{"formula": "CaIn2Sb", "sg": "P4/mmm", "xc": "DFT (r2SCAN)", "density [g/cm³]": 5.988, "mean distance to the nearest neighbour [Å]": 3.209, "lattice constant a [Å]": 4.538, "lattice constant c [Å]": 5.272, "mean distance from the Sb site to its 12 nearest neighbours [Å]": 3.388}
{"formula": "Sc2Cr3S12", "sg": "P321", "xc": "DFT (r2SCAN)", "density [g/cm³]": 2.94, "energy above competing phases [meV/atom]": 163, "cohesive energy [eV/atom]": 4.12}